When SrYMg2 in P4/mmm is calculated with r2SCAN, the magnetic moment per formula unit is 0.3 μB.
When La2Co2Pt4P3 in I4_1/amd is calculated with PBE, the magnetic moment per formula unit is 0.01 μB.
When MgCuO2 in Cm is calculated with PBE (remark: another spin order may be lower), the magnetic moment per formula unit is 0.99 μB.
When pyrochlore Lu2Hf2O7 in Fd-3m is calculated with r2SCAN, the magnetic moment per formula unit is 0.00 μB.
We ran r2SCAN on Hg3Ge2O5 in C2 and found that its magnetic moment per formula unit is 0.00 μB.
When Fe5Co6Ga in Immm is calculated with PBEsol, the magnetic moment per formula unit is 23.03 μB.
We ran PBEsol on MnPt5Ni6 in P4/mmm (remark: doubtful; another spin order may be lower) and found that its magnetic moment per formula unit is 8.54 μB.
We ran PBE on LiBaPrTeO6 in F-43m (remark: doubtful; another spin order may be lower) and found that its magnetic moment per formula unit is 2.0 μB.
When V2CrN3 in Immm is calculated with PBE (remark: doubtful), the magnetic moment per formula unit is 0.39 μB.
We ran HSE06 on Ca2Cu2CoO2S2 in I4/mmm (remark: another spin order may be lower) and found that its magnetic moment per formula unit is 1.00 μB.
We ran r2SCAN on CoBe2Ge in Fm-3m and found that its magnetic moment per formula unit is 0.00 μB.
When spinel CdRh2O4 is calculated with r2SCAN, the magnetic moment per formula unit is 0.00 μB.
We ran r2SCAN on Ga7Ge2 in Cmce and found that its magnetic moment per formula unit is 0.00 μB.
When Ra3PtI4 in P6_3/m is calculated with r2SCAN+rVV10, the magnetic moment per formula unit is 0.00 μB.
When Fe9Sn in P-1 is calculated with r2SCAN, the magnetic moment per formula unit is 23.39 μB.
We ran r2SCAN on RbBe2(BO3)F2 in R-3c and found that its magnetic moment per formula unit is 0.00 μB.
We ran r2SCAN+U on LiCuPtO4 in Imma and found that its magnetic moment per formula unit is 0.00 μB.
We ran PBE on Ca2YNbO6 in P21/c and found that its magnetic moment per formula unit is 0.00 μB.
When FePtPd6 in P4/mmm is calculated with PBEsol, the magnetic moment per formula unit is 5.07 μB.
We ran SOGGA on VCu3 in Pm-3m (remark: another spin order may be lower) and found that its magnetic moment per formula unit is 2.94 μB.
When K3MoReO8 in R3m is calculated with r2SCAN, the magnetic moment per formula unit is 0.00 μB.
When NbMo3Se2Te6 in P3m1 is calculated with HSE06 (remark: another spin order may be lower), the magnetic moment per formula unit is 0.85 μB.
When Sr3Ge2O4Te3 in R3m is calculated with r2SCAN+rVV10, the magnetic moment per formula unit is 0.00 μB.
We ran r2SCAN on NaV6CuO12 in P2 (remark: another spin order may be lower) and found that its magnetic moment per formula unit is 8.0 μB.